First-principles data

At the SevenNet-0 (machine-learned potential) level, TaW2Mo (space group P2/m, monoclinic) shows a unit cell volume of 66.43 Å³ and a number of formula units Z of 1.